Computed values

| Compound | Symmetry | System | Theory | Remark | Result |
|---|---|---|---|---|---|
| La3Pt2Ga9 | No. 71 | - | r²SCAN | - | volume 20 Å³/atom |
| Rb2LaPaTe4 | No. 10 | - | r²SCAN+rVV10 | - | net magnetic moment 0.0 μB/atom |
| LuAl3C3 | No. 194 | free carriers (electrons) | r²SCAN + SOC | The undoped crystal's own electrons and holes change the coefficient by 10 μV/K or more up to 10¹⁹ per cm³ at 600 K and up to 10¹⁹ at 900 K, and the second set's often at heavier doping and lower temperature too. Those values hang on the gap, and on giving electrons and holes the same relaxation time. r2SCAN usually makes a gap too narrow. HSE06 gives these bands a gap of 0.70 eV | Seebeck coefficient at 900 K (doping 1e+18 per cm³) -102 μV/K; Seebeck coefficient at 900 K (doping 1e+19 per cm³) -178 μV/K; Seebeck coefficient at 900 K (doping 1e+20 per cm³) -225 μV/K; Seebeck coefficient at 900 K (doping 1e+21 per cm³) -85 μV/K |
| NaVMo2O8 | No. 12 | - | r²SCAN+U | - | density 3.74 g/cm³ |
| Na2Cr2TiS6 | No. 12 | temperature: 600 K | r²SCAN | - | lattice thermal conductivity (a) 2.3 W/(m K); lattice thermal conductivity (b) 2.0 W/(m K); lattice thermal conductivity (c) 0.86 W/(m K) |
| Ni2TaAl | No. 225 | - | MS2 | - | formation energy -0.4 eV/atom |
| MgZrIrIn | F-43m | - | GGA-PBEsol | - | mean electron effective mass 1.07 m_e |
| BaCuIO6 | P312 | - | HSE | - | calculated band gap 2.8 eV |
| Ag2InBS4(102) | No. 82 | top layer S, then Ag2InBS2, from the bulk band edges | r²SCAN | - | surface ionization energy 5.9 eV |
| CuGaGe | F-43m | - | r²SCAN | - | volume 16 Å³/atom |
| Ba2LaYS4 | No. 10 | - | r²SCAN+rVV10 | - | formation energy -2.4 eV/atom |
| CmPN2 | No. 15 | - | HSE | - | calculated least direct gap 2.51 eV; calculated band gap with spin-orbit coupling 1.85 eV |
| ZnAlPS | No. 156 | Cu at the Zn position (CuZn) | the study of a defect (r²SCAN, against HSE06's band edges, with one trapped carrier's self-interaction removed) | - | defect's formation energy in mid-gap, under the growth that favours it 0.41 eV |
| amorphous TiO2 | - | F on O's site, mean over sites | HSE | this method failed its lab check; a learned potential made the glass | transition level above valence band (+1/0) 3.59 eV; transition level below conduction band (+1/0) 0.65 eV |
| CaHo2S4 | No. 62 | - | r²SCAN | - | bulk modulus 69 GPa |
| La4In | No. 87 | - | r²SCAN | - | nearest neighbours (La–La) 3.39 Å; nearest neighbours (La–In) 3.53 Å |
| Sc3HfCo4 | No. 47 | biaxially strained by -1.5% in the (001) plane | PBEsol+DMFT | - | largest lasting moment of a d shell in the paramagnet 0.261 μB; largest instantaneous moment of a d shell 1.419 μB; mass enhancement of the quasiparticles 1.488 |
| CuTaF6 | No. 12 | - | r²SCAN+rVV10 | - | quadrupole coupling size (Ta) 1503 MHz; highest NQR line (Ta) 308 MHz |
| MnPtZn2 | No. 139 | - | r²SCAN | - | interband ε2 (0.5 eV) 35; interband ε2 (0.75 eV) 24; interband ε2 (1 eV) 18; interband ε2 (1.25 eV) 23; interband ε2 (1.5 eV) 29; interband ε2 (2 eV) 27 |
| Ta4WMo | No. 123 | - | r²SCAN | - | nearest neighbours (Ta–Mo) 2.77 Å; nearest neighbours (Ta–W) 2.78 Å |
| Ni5Pt2Cu2 | No. 12 | - | r²SCAN | - | states at the Fermi level per eV per atom of its element (Ni 3d) 1.23; states at the Fermi level per eV per atom of its element (Pt 5d) 0.58; states at the Fermi level per eV per atom of its element (Cu 3d) 0.23 |
| FeCr2IrO8 | No. 65 | - | r²SCAN+U | - | electrons per atom (filled shells, Fe 3d) 5.6; band centre from the Fermi level (filled shells, Fe 3d) -6.00 eV; electrons per atom (filled shells, Cr 3d) 4.0; band centre from the Fermi level (filled shells, Cr 3d) -3.06 eV; electrons per atom (filled shells, Ir 5d) 6.3; band centre from the Fermi level (filled shells, Ir 5d) -4.37 eV |
| Sr2Zn4In3Ga | No. 115 | - | r²SCAN | - | electrons per atom (filled shells, Ga 4s) 1.5; band centre from the Fermi level (filled shells, Ga 4s) -5.87 eV; electrons per atom (filled shells, Ga 4p) 2.8; band centre from the Fermi level (filled shells, Ga 4p) -2.58 eV |
| BaZn3(BO3)2F2 | No. 147 | - | r²SCAN | - | r2SCAN gap without the coupling 4.35 eV |